According to r2SCAN, CrFe6Ge [No. 200] has a net magnetic moment of 1.6 μB/atom.

At the LDA level, Ca2OsBiO6 [No. 148] (-3% (0001) biaxial strain) shows a net magnetic moment of 0.3 μB/atom.

According to r2SCAN, MnAl [P4/mmm] (spins parallel) has a net magnetic moment of 1.3 μB/atom.

According to r2SCAN, Fr4RbAu5 [No. 87] has a net magnetic moment of 0.0 μB/atom.

According to HSE06, ordered MnSe0.2Te0.8 [No. 119] (in the Cd5SeTe4 lattice) has a net magnetic moment of 2.5 μB/atom.

According to r2SCAN, Sr2Ti2SbAsOF2 [I4mm] has a net magnetic moment of 0.0 μB/atom.

At the r2SCAN level, Fe7Pt6 [No. 166] shows a net magnetic moment of 1.7 μB/atom.

According to r2SCAN, EuZn(OH)4·H2O [P-1] has a net magnetic moment of 0.5 μB/atom.

At the r2SCAN level, RhPtNiGa [No. 216] (+1.5% (110) biaxial strain) shows a net magnetic moment of 0.3 μB/atom.

At the r2SCAN level, CePdGe [No. 62] shows a net magnetic moment of 0.0 μB/atom.

At the PBEsol level, Nb4As3Se [No. 187] shows a net magnetic moment of 0.0 μB/atom.

According to r2SCAN, La5Sb2Te [P4/mmm] has a net magnetic moment of 0.0 μB/atom.

At the HSE06 level, ferric arsenate (FeAsO4) [No. 65] shows a net magnetic moment of 0.0 μB/atom.

At the r²SCAN+rVV10 level, C4H16Fe3N4Se4 [No. 15] shows a net magnetic moment of 0.0 μB/atom.

At the r²SCAN+U level, maricite NaMnPO4 [Pnma] shows a net magnetic moment of 0.0 μB/atom.

According to optB86b-vdW, zinc manganite (ZnMn2O4) [No. 141] (remark: in its own antiferromagnetic order) has a net magnetic moment of 0.0 μB/atom.

According to r2SCAN, Pr2CuSn4 [No. 62] (remark: 4f moments left out) has a net magnetic moment of 0.0 μB/atom.

According to LDA, U4ReOsAl6 [No. 164] (+4.5% [0001] uniaxial strain, lateral dimensions fixed) has a net magnetic moment of 0.6 μB/atom.

According to r2SCAN, Fe13Si2 [P-1] has a net magnetic moment of 2.2 μB/atom.

According to r2SCAN, RuIr3O8 [No. 71] has a net magnetic moment of 0.0 μB/atom.

At the r2SCAN level, ZnSc8Ti9N18 [No. 162] shows a net magnetic moment of 0.0 μB/atom.

At the r2SCAN level, YScP [I4/mmm] shows a net magnetic moment of 0.4 μB/atom.

At the r2SCAN level, monoclinic double perovskite strontium yttrium niobate shows a net magnetic moment of 0.0 μB/atom.

According to PBEsol, Nb5Mo4Fe [No. 123] has a net magnetic moment of 0.0 μB/atom.

At the r2SCAN level, NbRhIrZn [No. 216] shows a net magnetic moment of 0.2 μB/atom.

At the r²SCAN+U level, Cs3K3CoF8 [C2/m] shows a net magnetic moment of 0.2 μB/atom.

At the r²SCAN+rVV10 level, Sb8S3 [No. 166] shows a net magnetic moment of 0.0 μB/atom.

According to r²SCANh, Tl2Ag2HgZn3As4Se12 [C2] has a net magnetic moment of 0.0 μB/atom.

At the PBEsol level, K3GaWN4 [No. 52] shows a net magnetic moment of 0.0 μB/atom.

At the optB88-vdW level, VPbO2 [No. 166] (-1% uniaxial deformation along [11-20]) shows a net magnetic moment of 0.4 μB/atom.

At the r2SCAN level, PaNF [R-3m] shows a net magnetic moment of 0.0 μB/atom.

At the r2SCAN level, CaTh4Pd15 [P4/mmm] shows a net magnetic moment of 0.0 μB/atom.